First-principles data

LaFeMnSi2 in I-4m2 / HSE06 hybrid DFT (remark: other calculations of this phase find no net moment) / total spin moment: 6.91 μB per formula unit